Computed values

Zr-Cu-Au compound ZrCuAu2 (space group Pmmn) / r2SCAN / states at the Fermi level per eV per atom of its element (Zr 4d) 1.04 / states at the Fermi level per eV per atom of its element (Cu 3d) 0.075 / states at the Fermi level per eV per atom of its element (Au 5d) 0.095
barium aluminum antimonide Ba3Al2Sb4 (space group Pnma) / r2SCAN+rVV10 / elastic constant (C44) 16.0 GPa / elastic constant (C55) 26.4 GPa / elastic constant (C66) 19.0 GPa
Ba-Ag-Ga compound Ba2AgGa (space group R3m) / r2SCAN+rVV10 / resistivity times mean free path along worst axis 47.6 ×10⁻¹⁶ Ω m² / spin polarisation of current 25 %
barium indium antimonide BaInSb (space group P3m1) / r2SCAN+rVV10 / electron mass (in the ab plane) 0.27 m_e / electron mass (along c) 0.95 m_e